Task: estimate the DD-r2SCANH result for Zn2HgCdTe4 in P-4m2, #115.
Answer: calculated bandgap energy 1.5 eV

Task: estimate the GGA-PBEsol result for Al4CuTi in I4/mmm, #139.
Answer: calculated bandgap energy 0.0 eV

Q: What does r²SCAN give for Ti6As in P-31m?
A: The calculated bandgap energy is 0.0 eV.

Task: estimate the HSE06+D3 result for Ga3In3Se2STe3 in P1, #1.
Answer: calculated bandgap energy 1.2 eV

Q: What does HSE06 give for CaSiP2 in C2/c, #15?
A: The calculated bandgap energy is 1.6 eV.

Q: What does G0W0 with spin-orbit coupling give for HfPb2S4 in Pbam, #55?
A: The calculated bandgap energy is 1.8 eV.

Q: What does sX-LDA give for the (11-20) surface of AlGa2BAs4 in R3m, #160 (thickness t = 7.7 Å)?
A: The calculated bandgap energy is 1.3 eV.

Task: estimate the r²SCAN result for Au2AgLa in Pmmn, #59.
Answer: calculated bandgap energy 0.0 eV

Task: estimate the HSE06 result for NH5AlBP2O9 in P2_1/c, #14.
Answer: calculated bandgap energy 7.3 eV

Q: What does HSE06 give for RuPb2F8 in C2/m, #12?
A: The calculated bandgap energy is 2.6 eV.

Task: estimate the HSE06 result for scandium zirconate in P-1, #2.
Answer: calculated bandgap energy 5.8 eV

Q: What does HSE06 give for NpPd2K2S4 in C2/m, #12?
A: The calculated bandgap energy is 0.0 eV.

Task: estimate the r²SCAN result for vanadium digermanide in P6_222, #180.
Answer: calculated bandgap energy 0.0 eV

Q: What does DD-r2SCANH with spin-orbit coupling give for Rb2CuNbTe4 in Fddd?
A: The calculated bandgap energy is 1.5 eV.

Task: estimate the r2SCAN+rVV10 result for Pb2KRbAs2 in P3m1, #156.
Answer: calculated bandgap energy 0.6 eV

Q: What does evGW@r2SCAN give for RhPSe in P213?
A: The calculated bandgap energy is 1.7 eV.